At the HSE06 level, In2TaZr3C2 [P3m1] shows a calculated energy band gap of 0.00 eV.

At the HSE06+SOC level, holes in Ag2GeO3 [Cmc2_1] shows a (PF/τ)_max (300 K) of 8.8 ×10¹⁰ W/(m K² s), a (PF/τ)_max (600 K) of 24 ×10¹⁰ W/(m K² s) and a (PF/τ)_max (900 K) of 35 ×10¹⁰ W/(m K² s).

According to MS1, TiV2Ru [F-43m] has a cell volume per atom of 13.9 Å^3/atom.

According to MN12-L, PtSSe [R-3m] has a calculated direct band gap of 1.187 eV.

According to r²SCAN, Ir3CeB2 [P6/mmm] has a partial DOS of Ce 5d states at EF per eV and Ce atom of 0.11, a partial DOS of Ce 4f states at EF per eV and Ce atom of 0.53, a partial DOS of Ir 5d states at EF per eV and Ir atom of 0.36 and a partial DOS of B 2p states at EF per eV and B atom of 0.12.

At the DD-RSH-CAM level, interstitial O (O_i) in anhydrite (CaSO4) shows a (+/0) level relative to the valence band maximum of 3.27 eV, a (+/0) level's depth below the conduction band minimum of 7.56 eV, a (0/-) level relative to the valence band maximum of 4.99 eV, a (0/-) level's depth below the conduction band minimum of 5.84 eV, a (-/2-) level relative to the valence band maximum of 7.10 eV and a (-/2-) level's depth below the conduction band minimum of 3.73 eV.

At the PBEsol+DMFT level, TiWCSi [R3m] shows a max. long-lived d moment (PM state) of 0.117 Bohr magnetons, a maximum short-time (τ = 0) d-shell moment of 1.569 Bohr magnetons and an effective mass enhancement of 1.066.

At the r²SCAN level, CoAuO2 [R-3m] shows a calculated density of 10.92 g/cm³, an energy above the lowest-energy combination of other phases of -69 meV atom⁻¹ and a cohesive energy per atom of 4.38 eV/atom.

At the PBEsol level, O substituting for C (O_C) (5-fold site) in Hf2Al2Ti2C5 [R-3m] (1/15 substitution) shows a ΔE_sub of -4.21 eV.

According to PBEsol, the (001) face of InRuO4 [P2/c] (7.8 Å slab) (remark: not the ground state; doubtful) has a vacuum work function of 5.52 eV.

According to r²SCAN, dolomite-type CaSnB2O6 has an average vibrational frequency of the calcium atoms of 214 cm^-1, an average vibrational frequency of the tin atoms of 210 cm^-1, an average vibrational frequency of the boron atoms of 903 cm^-1 and an average vibrational frequency of the oxygen atoms of 514 cm^-1.

At the r²SCAN level, Mg2BaP2O8 [P-3] (fixed SrMg2P2O8 cell) shows a calculated direct band gap of 5.676 eV.